Computed values

* CsK2Yb(PO4)2 (P-3m1): DFT (r2SCAN) (remark: without LO-TO splitting) highest phonon wavenumber at q = 0 (without LO–TO splitting) 1150 1/cm
* T′-lanthanum copper oxide (I4/mmm): PBEsol+SOC theoretical VBM–CBM gap 0.00 eV
* BaSi2P2 (P42mc), substitutional Ge on the P site (Ge_P): r2SCAN with HSE06 band edges zero-phonon line for electron capture in charge state 0 0.73 eV, Franck-Condon shift dFC for capture of an electron by a center of charge 0 0.20 eV, average phonon energy for electron capture in charge state 0 27 meV, lower bound on the Huang–Rhys factor S for electron capture in charge state 0 7.5, classical barrier height Eb for radiationless electron capture at defect charge 0 0.35 eV, peak photon energy emitted if electron capture by the 0 charge state is radiative 0.53 eV
* KYbSiS4 (P21): DFT (r2SCAN) (remark: may be too low, without LO-TO splitting) max. phonon frequency 561 1/cm
* 1T-niobium(IV) selenide (P-3m1): r2SCAN+D3(BJ) bulk modulus B0 43 GPa; vs expt.: NbSe2 (P63/mmc): bulk modulus = 41 GPa
* Sn5SbTe4 (R-3m), (10-14) slab: r2SCAN+rVV10 surface energy per unit area 0.41 J/m^2
* Cu7Zn (Fm-3m): DFT (r2SCAN) average volume of copper atoms by Bader partitioning 11.7 Å3, average volume of zinc atoms by Bader partitioning 11.5 Å3
* Co2NiRh (I-4m2): DFT (r2SCAN) volume scaling exponent of the magnetic moment 0.49, hydrostatic bulk modulus 219 GPa